We ran r2SCAN+U+rVV10 on TiSbCO5 (space group C2/m) and found that its cell volume (32 atoms) is 429.4 Å³.
When the Hf-Pd-Ni-Al compound HfPdNiAl (space group P-6m2, hexagonal) is calculated with SevenNet-0 (machine-learned potential), the unit cell volume (8 atoms) is 127.1 Å³.
We ran DFT-PBE on lithium gold fluoride (Li2Au3F6) (space group C2/m, monoclinic) and found that its cell volume V is 325.2 Å³ and its number of atoms in the cell is 22.
We ran r2SCAN+U on rubidium iron fluoride (Rb2FeF6) (space group I4/mmm, tetragonal) and found that its unit cell volume is 306.7 Å³ and its number of formula units Z is 2.
When the Ni-Rh compound Ni4Rh (space group I4/m, tetragonal) is calculated with DFT-r2SCAN, the unit-cell volume is 112.9 Å³ and the number of formula units Z is 2.
When 3R-molybdenum(IV) selenide is calculated with r2SCAN+D3(BJ), the volume of the conventional unit cell (hexagonal axes, 9 atoms) is 184.1 Å³ and the volume per atom is 20.45 Å³.
When ordered AlAs0.25Sb0.75 (space group P3m1, trigonal) is calculated with DFT-HSE06, the volume of the conventional unit cell (8 atoms) is 221.5 Å³ and the volume per atom is 27.69 Å³.
We ran N12 on copper mercury indium sulfide (CuHg2InS4) (space group Cm, monoclinic) and found that its conventional cell volume is 371.1 Å³ and its number of formula units Z is 2.
When VGaO2F2 (space group C2/c) is calculated with PBE+U, the volume of the conventional unit cell (24 atoms) is 304.1 Å³ and the volume per atom is 12.67 Å³.
When the W-Au-Pd compound W2AuPd3 (space group Pmm2, orthorhombic) is calculated with CHGNet 0.3.0 (machine-learned potential), the unit cell volume is 94.49 Å³ and the number of formula units Z is 1.
When Hf2SnGeO8 (space group C222, orthorhombic) is calculated with SevenNet-l3i5+D3(BJ) (machine-learned potential), the volume of the unit cell (24 atoms) is 317.2 Å³.
When hafnium aluminum nitride (Hf3AlN) (space group Cmcm, orthorhombic) is calculated with r2SCAN+rVV10, the cell volume V is 329.8 Å³ and the number of atoms in the cell is 20.
We ran WC on NaN3 (space group C2/m) and found that its volume of the conventional unit cell is 116.6 Å³ and its number of atoms in the cell is 8.
We ran DFT (LDA) on barium palladium aluminum silicide (BaPdAlSi2) (space group I-4m2, tetragonal) and found that its volume of the unit cell is 191.7 Å³, its number of atoms in the cell is 10 and its volume per atom is 19.17 Å³.
We ran DFT-PBEsol on BAl2As2Sb (space group I-4m2, tetragonal) and found that its unit cell volume is 258.2 Å³ and its number of atoms in the cell is 12.
When Nb2CO (space group R-3m, rhombohedral) is calculated with DFT-PBE, the unit-cell volume (hexagonal axes, Z = 3) is 139.1 Å³.
When magnesium telluride (MgTe) (space group Pm-3n, cubic) is calculated with r2SCAN+rVV10, the volume of the unit cell is 497.5 Å³ and the number of atoms in the cell is 12.
We ran DFT (LDA) on ordered Ge0.1Si0.9 (space group I-4m2, tetragonal) and found that its unit cell volume is 395.3 Å³ and its number of atoms in the cell is 20.
When yttrium aluminum vanadium oxide (YAlV2O8) (space group I-4, tetragonal) is calculated with AM05, the unit-cell volume (24 atoms) is 252.0 Å³.
We ran r2SCAN+rVV10 on the Rb-Cu-Sn compound RbCu9Sn4 (space group R-3m, rhombohedral) and found that its cell volume (hexagonal axes, 42 atoms) is 764.0 Å³ and its volume per atom is 18.19 Å³.
When La3AsTe2 (space group P63/mmc, hexagonal) is calculated with DFT-r2SCAN, the cell volume V (12 atoms) is 392.3 Å³.
We ran rMS-RPBEl on Hf4C3Se (space group Cmmm) and found that its unit cell volume (16 atoms) is 226.5 Å³ and its volume per atom is 14.16 Å³.
When Hf3ZrO8 (space group P1) is calculated with DFT-r2SCAN, the cell volume (12 atoms) is 134.3 Å³ and the volume per atom is 11.19 Å³.
We ran HSEsol on Ta10AgAu (space group C2/m) and found that its volume of the unit cell is 418.4 Å³ and its number of formula units Z is 2.
We ran DFT-PBE on Ga3AlP2As2 (space group Pm, monoclinic) and found that its volume of the unit cell is 177.7 Å³ and its number of atoms in the cell is 8.
When KNaNdTaO5 (space group P4/nmm, tetragonal) is calculated with r2SCANh, the volume of the unit cell is 270.5 Å³, the number of atoms in the cell is 18 and the volume per atom is 15.03 Å³.
When Th2GeI2 (space group R-3m) is calculated with rVV10, the cell volume (hexagonal axes) is 533.5 Å³ and the number of formula units Z is 3.
When TaAl3 (space group Imm2) is calculated with EAM (force field) (remark: doubtful: it relaxed to a cell whose proportions differ from the given one's by over 8%), the conventional cell volume (Z = 2) is 139.7 Å³ and the volume per atom is 17.46 Å³.
When the Cr-Sn compound Cr7Sn (space group I4/mmm, tetragonal) is calculated with DFT-PBEsol (remark: doubtful), the cell volume V (Z = 2) is 199.1 Å³ and the volume per atom is 12.44 Å³.
When CoSi2 (space group P-3m1) is calculated with DFT-PBEsol, the unit cell volume (Z = 1) is 35.81 Å³.
When Ti5Mo (space group Cmmm) is calculated with DFT-HSE06, the cell volume is 202.3 Å³ and the number of formula units Z is 2.
When the Nb-Ni-Cu compound NbNi9Cu2 (space group P4/mmm, tetragonal) is calculated with DFT-r2SCAN, the volume of the conventional unit cell (Z = 1) is 133.9 Å³.